Calculated properties

According to rVV10, TaWSe3Te (space group P3m1) has a unit cell volume (Z = 1) of 140.6 Å³ and a volume per atom of 23.44 Å³.
According to MS0, SnHf2Ca3N6 (space group C2/m) has a unit-cell volume (Z = 2) of 314.1 Å³.
At the DFT (r2SCAN) level, CdMgGe2P3As (space group P1) shows a unit cell volume of 183.0 Å³ and a number of formula units Z of 1.
At the DFT (r2SCAN) level, ScSi2O6 (space group P2/c) shows a unit cell volume of 475.9 Å³ and a number of atoms in the cell of 36.
At the hybrid DFT (HSE06) level, β-HfBaP2O8 shows a volume of the unit cell of 182.2 Å³ and a number of atoms in the cell of 12.
At the DFT (r2SCAN) level, Zr2Y2N3 (space group R-3m) shows a volume of the unit cell (hexagonal axes) of 323.6 Å³, a number of atoms in the cell of 21 and a volume per atom of 15.41 Å³.
According to r2SCAN+rVV10, LiCa2PaS5 (space group Cmc21) has a cell volume of 885.2 Å³ and a number of atoms in the cell of 36.
At the hybrid DFT (HSE06) level, CuAlCl4 (space group P-42c) shows a unit-cell volume of 319.9 Å³ and a number of formula units Z of 2.
At the DFT (r2SCAN) level, Zr2MgO5 (space group Cmcm) shows a cell volume of 431.3 Å³ and a number of formula units Z of 4.
At the r2SCAN+rVV10 level, Cs3Na2I3Br2 (space group I4/mmm) shows a cell volume of 893.2 Å³, a number of atoms in the cell of 20 and a volume per atom of 44.66 Å³.
At the DFT (r2SCAN) level, Co3La (space group C2/m) shows a cell volume of 384.5 Å³ and a number of formula units Z of 6.
At the DFT (r2SCAN) level, Cr5V6Ge (space group Immm) shows a cell volume V (24 atoms) of 308.6 Å³.
At the r2SCAN+rVV10 level, HgAg2CeCl8 (space group P2/m) shows a unit cell volume of 312.0 Å³, a number of atoms in the cell of 12 and a volume per atom of 26.00 Å³.
At the DFT (LDA) level, GeGaBiSe (space group P3m1) shows a volume of the unit cell of 105.8 Å³ and a number of atoms in the cell of 4.
At the DFT (r2SCAN) level, FeRuCo6Ni6 (space group Amm2) shows a volume of the unit cell (28 atoms) of 308.5 Å³.
At the DFT (r2SCAN) level, CdHgTeS (space group Cc) shows a cell volume V of 484.0 Å³ and a number of formula units Z of 4.
According to optB86b-vdW, Bi2BrCl (space group C2/m) has a cell volume of 517.3 Å³ and a number of formula units Z of 4.
At the PET-OMat-S (machine-learned potential) level, InCuAuLi (space group F-43m) shows a unit cell volume of 255.0 Å³ and a number of atoms in the cell of 16.
According to optB88-vdW, LaLuAl2O6 (space group R32) has a conventional cell volume (hexagonal axes, Z = 3) of 322.6 Å³.
At the DFT-PBEsol level, HfMoCN (space group P3m1) shows a unit cell volume of 43.82 Å³ and a number of formula units Z of 1.
At the DFT (r2SCAN) level, Sc8Si5C (space group I-4) shows a unit cell volume of 522.1 Å³ and a number of atoms in the cell of 28.
At the DFT-PBEsol level, CuNbVO6 (space group P1) shows a cell volume V of 119.5 Å³ and a number of atoms in the cell of 9.
According to SevenNet-0 (machine-learned potential), α-silicon nitride (space group P31c) has a unit cell volume of 298.8 Å³ and a number of formula units Z of 4.
At the PET-OMAD-S (machine-learned potential) level, B2 RuSc (space group Pm-3m) shows a cell volume of 31.68 Å³, a number of atoms in the cell of 2 and a volume per atom of 15.84 Å³.
At the DFT (r2SCAN) level, ZnRu2Ba2Sb4 (space group P-1) shows a unit-cell volume (72 atoms) of 2032 Å³.
At the DFT (r2SCAN) level, LiAuAl2Te4 (space group I-4) shows a volume of the conventional unit cell of 478.6 Å³ and a number of atoms in the cell of 16.
At the r2SCAN+rVV10 level, natroxalate (sodium oxalate) shows a unit cell volume (Z = 2) of 182.1 Å³.
At the DFT (r2SCAN) level, ZnNbZr (space group I4mm) shows a cell volume V of 109.3 Å³ and a number of atoms in the cell of 6.
At the DFT (r2SCAN) level, Mg3SiGe (space group Pmc21) shows a unit cell volume (10 atoms) of 193.5 Å³.
At the DFT (r2SCAN) level, Al4Pt2Hf3 (space group C2/m) shows a unit-cell volume (18 atoms) of 310.5 Å³.
At the DFT-PBEsol level, Ba2SnO2Se2 (space group P21/m) shows a unit cell volume (Z = 2) of 334.0 Å³ and a volume per atom of 23.85 Å³.
At the MACE-MPA-0 (machine-learned potential) level, Zr3N2O3 (space group Cmc21) shows a conventional cell volume of 473.7 Å³ and a number of formula units Z of 4.